First-principles data

compound & space group & case & method & magnetic ions' share of the states at the poorer edge of the gap by DMFT, taken as 0 if there is no gap or a wide band sets it [%] \\
\hline
Ni6GaSi & P4/mmm, No. 123 & - & r2SCAN+DMFT at 600 K with a fixed double counting & 0.00 \\
Fe7CoRh6 & R-3, No. 148 & u: 4.5, double counting: fixed, bands: r2scan, kelvin: 600 & r2SCAN+DMFT at 600 K with U = 4.5 eV and a fixed double counting & 0.00 \\